Formula  Space group  Theory  Magnetization M [μB per atom]
Fr2ThBr6  Fm-3m  r²SCAN+rVV10  0.00